DFT results

At the r2SCAN+rVV10 level, C18H20Cl6N2Si2 (space group P-1) shows a modulus of rigidity (G) of 6.1 GPa, a Young's modulus E of 15.3 GPa, a ν of 0.25, a mass per unit volume of 1.54 g/cc, a hydrostatic bulk modulus of 9.4 GPa and an A^U of 1.9.

According to r2SCAN, Ca2Pd4Ga3Si (space group P-4m2) has a modulus of rigidity (G) of 17.4 GPa, a Young's modulus E of 49.1 GPa, a ν of 0.41, a mass per unit volume of 6.69 g/cc, a hydrostatic bulk modulus of 83.8 GPa and an A^U of 4.0.

According to r2SCAN+rVV10, Ca3SiBr2 (space group C2/m) has a modulus of rigidity (G) of 18 GPa and a Young's modulus E of 45 GPa.

At the r2SCAN level, CsAsF4 (space group P21) shows a modulus of rigidity (G) of 5.7 GPa, a Young's modulus E of 15.2 GPa, a ν of 0.33, a mass per unit volume of 3.76 g/cc, a hydrostatic bulk modulus of 14.1 GPa and an A^U of 1.8.

According to r2SCAN+rVV10, low-temperature triclinic IrTe2 has a modulus of rigidity (G) of 35 GPa and a Young's modulus E of 88 GPa.

According to r2SCAN, La2CuZn4Al3 (space group P-4m2) has a modulus of rigidity (G) of 43.9 GPa, a Young's modulus E of 111 GPa, a ν of 0.26, a mass per unit volume of 5.80 g/cc, a hydrostatic bulk modulus of 78.6 GPa and an A^U of 0.38.

At the r2SCAN+U level, AgNiInF6 (space group P-31c) shows a modulus of rigidity (G) of 15.7 GPa, a Young's modulus E of 42.8 GPa, a ν of 0.36, a mass per unit volume of 5.04 g/cc, a hydrostatic bulk modulus of 42.2 GPa and an A^U of 1.5.

At the r2SCAN level, Sc3Ni2Zn9 (space group Immm) shows a modulus of rigidity (G) of 31 GPa and a Young's modulus E of 84 GPa.